formula & symmetry & system & theory & remark & result \\
\hline
Hf₃ZrO₈ & P1̄ & Al-on-Hf substitution, Wyckoff position 2i (0.22, 0.21, 0.98), at the chemical potential limit that most favours the defect & r2SCAN with HSE06 band edges & - & defect formation energy at the valence band maximum (q = +1) 2.18 eV; defect formation energy at the valence band maximum (q = 0) 2.81 eV; defect formation energy at the valence band maximum (q = -1) 3.92 eV \\
Y₄Ga₂O₉ & P2₁/c & Cl-on-O substitution, 4e site at (0.19, 0.01, 0.61), most favorable growth conditions for the defect & r2SCAN with HSE06 band edges & - & defect formation energy at the valence band maximum (q = +1) -2.71 eV; defect formation energy at the valence band maximum (q = 0) 1.94 eV; defect formation energy at the valence band maximum (q = -1) 5.72 eV \\
monoclinic barium orthotitanate & - & K-on-Ba substitution, 4e site at (0.31, 0.16, 0.07), most favorable growth conditions for the defect & r2SCAN with HSE06 band edges & - & defect formation energy at the valence band maximum (q = 0) 1.17 eV; defect formation energy at the valence band maximum (q = -1) 2.26 eV \\
AgGeSiP₃ & Cm & Sr-on-Ag substitution, in the growth limit that most favours this defect & r2SCAN with HSE06 band edges & further charges may be stable & defect formation energy at the valence band maximum (q = +1) 2.52 eV; defect formation energy at the valence band maximum (q = -1) 2.71 eV \\
CaMg3GeN4 & Cm & Mg vacancy, site 2a at 0.79 0 0.15, in equilibrium with the phases into which the crystal would decompose & r2SCAN with HSE06 band edges & - & defect formation energy at the valence band maximum (q = +2) 3.71 eV; defect formation energy at the valence band maximum (q = -1) 5.22 eV; defect formation energy at the valence band maximum (q = -2) 6.36 eV \\
GeSb4S7 & P21/m & S on Sb's site, site 2e at 0.84 0.25 0.03, in the growth that favours it most & r2SCAN+rVV10 with HSE06 band edges & - & defect formation energy at the valence band maximum (q = +1) 1.66 eV; defect formation energy at the valence band maximum (q = 0) 2.32 eV; defect formation energy at the valence band maximum (q = -1) 2.76 eV \\
β-lithium boron nitride & - & Co-on-Li substitution, 4e site at (0.24, 0.21, 0.31), most favorable growth conditions for the defect & r2SCAN with HSE06 band edges & - & defect formation energy at the valence band maximum (q = +2) -0.61 eV; defect formation energy at the valence band maximum (q = 0) 2.27 eV; defect formation energy at the valence band maximum (q = -1) 5.67 eV; defect formation energy at the valence band maximum (q = -2) 9.73 eV \\
MgZn₇O₈ & Cm & Co-on-Mg substitution, in the growth limit that most favours this defect & r2SCAN with HSE06 band edges & - & defect formation energy at the valence band maximum (q = +2) -1.72 eV; defect formation energy at the valence band maximum (q = +1) -1.38 eV; defect formation energy at the valence band maximum (q = 0) 0.14 eV \\
indium sulfide & R3̄c & Tm-on-In substitution, in the growth limit that most favours this defect & r2SCAN with HSE06 band edges & - & defect formation energy at the valence band maximum (q = +3) -0.11 eV; defect formation energy at the valence band maximum (q = 0) 0.31 eV \\
KCu₄AsS₄ & P2₁ & H in an interstitial position, in the growth limit that most favours this defect & r2SCAN with HSE06 band edges & - & defect formation energy at the valence band maximum (q = +1) 0.49 eV; defect formation energy at the valence band maximum (q = 0) 1.71 eV; defect formation energy at the valence band maximum (q = -1) 2.73 eV \\
sulvanite-type copper tantalum sulfide & - & Cu monovacancy, in the growth limit that most favours this defect & r2SCAN with HSE06 band edges & - & defect formation energy at the valence band maximum (q = 0) 1.16 eV; defect formation energy at the valence band maximum (q = -1) 1.37 eV \\
Sr₂In₂O₅ & C2/m & Sn-on-In substitution, in the growth limit that most favours this defect & r2SCAN with HSE06 band edges & - & defect formation energy at the valence band maximum (q = +1) -2.15 eV; defect formation energy at the valence band maximum (q = 0) 0.86 eV \\